Simulation summary

DFT-r2SCAN predicts that monoclinic silicon dioxide (SiO2) (P21/c, monoclinic) has a maximum phonon frequency of 1256 1/cm, a frequency of the highest longitudinal optical (LO) mode at the Γ point of 1256 1/cm, a mean vibrational frequency of 565 1/cm, a Debye characteristic temperature from the first moment of the phonon spectrum of 1084 K, a largest frequency gap in the phonon band structure of 242 1/cm and a zero-point energy correction of 105.1 meV per atom. When SiO2 (α-quartz, P3121) is measured, the Debye temperature is 570 K (298 K, from elastic constants).
r²SCAN+rVV10 gives monoclinic Sr2Te6Tl3U (C2/m, monoclinic) a second-order elastic constant C46 of 10.2 GPa.
PBEsol+D3+SOC predicts that orthorhombic AuZn2 (Immm, orthorhombic) has an electronic density of states near the Fermi level (within about 0.2 eV) of 0.260 states/eV per atom and a ⟨v_F⟩ of 11.42 10⁵ m/s.
DFT-r2SCAN predicts that orthorhombic CaInMgPt (Cmc21, orthorhombic) has a spectral reflectance R(λ) at 450 nm of 50 %, a spectral reflectance R(λ) at 550 nm of 48 %, a spectral reflectance R(λ) at 633 nm of 63 % and a spectral reflectance R(λ) at 650 nm of 64 %.
r²SCAN+rVV10 gives trigonal BaCd2Sb2 (P-3m1, trigonal) a 5p-projected electron count per Sb site in the occupied bands of 4.7 and a DOS-weighted average of E − E_VBM over occupied Sb 5p states of -2.18 eV.
DFT-HSE06 gives the O vacancy complexed with substitutional Y on the Zr site (VO–YZr) in HZO (HfZrO4) (Pc, monoclinic) (modeled as an ordered alloy) (remark: shallow levels aren't counted) a highest stable q of 2 e and a lowest stable net charge of -3 e.
DFT (LDA) gives tetragonal CaMn2NSi2 (I4/mmm, tetragonal) (remark: not the ground state; doubtful: it includes the strain energy of another functional's geometry) an E_form of -0.6 eV per atom.
DFT-r2SCAN gives a tetragonal Be2CuInS4(102) slab (I-42m, tetragonal) a surface IP of 5.2 eV.